DFT results

Formula, Space group, Method, Remark, Bulk over shear modulus, Longitudinal sound speed [km/s], Transverse sound speed [km/s], Mean sound speed [km/s], Debye temperature [K], Minimum lattice thermal conductivity [W/(m K)]
Y2HfO5, C2/c, DFT-r2SCAN, -, 2.47, 6.06, 3.11, 3.48, 429, 1.2
rhombohedral Ag6SbAsS6, "R3, no. 146", DFT-r2SCAN, -, 3.30, 2.84, 1.32, 1.49, 157, 0.38
tetragonal GeMoO4, "I4_1md, no. 109", r²SCAN+U, -, 2.23, 8.00, 4.24, 4.74, 645, 1.9
YAlSe3, Pm, r²SCAN+rVV10, -, 1.91, 3.27, 1.82, 2.02, 192, 0.39
cubic AuPd6Ba12, "Im-3, no. 204", DFT-r2SCAN, "metallic, and in good metals electrons carry most of the heat", 1.92, 2.20, 1.22, 1.36, 119, 0.22
orthorhombic AlZn5Sr6, "Cmmm, no. 65", DFT-r2SCAN, "metallic, and in good metals electrons carry most of the heat", 1.47, 3.63, 2.16, 2.40, 230, 0.46
tetragonal Mn2Ta3, "P4/mmm, no. 123", DFT-r2SCAN, "metallic, and in good metals electrons carry most of the heat", 2.15, 5.19, 2.78, 3.10, 375, 0.99
orthorhombic Ir2CoCr, "Cmcm, no. 63", DFT-r2SCAN, "metallic, and in good metals electrons carry most of the heat", 1.85, 5.06, 2.84, 3.16, 399, 1.1
triclinic AgP2F12, "P-1, no. 2", r²SCAN+rVV10, -, 2.28, 3.16, 1.66, 1.86, 243, 0.70
monoclinic AgAsS2, "C2/c, no. 15", DFT-r2SCAN, -, 3.43, 3.54, 1.62, 1.83, 199, 0.50
tetragonal Al2Ni4TiHf, "P4/mmm, no. 123", DFT-r2SCAN, "metallic, and in good metals electrons carry most of the heat", 2.60, 5.74, 2.89, 3.24, 409, 1.2
Sc3ZrRu2, P4/mmm, DFT-r2SCAN, "metallic, and in good metals electrons carry most of the heat", 2.22, 5.16, 2.74, 3.06, 342, 0.83